First-principles data

r2SCAN+rVV10 predicts that MoTe (P6$_{3}$/m) has a mass per unit volume of 6.83 g cm⁻³, an E$_{hull}$ (compound itself excluded from the hull) of 14 meV per atom, a cohesive energy per atom of 4.49 eV atom⁻¹ and a DOS(E$_{F}$) of 0.43 per eV per atom.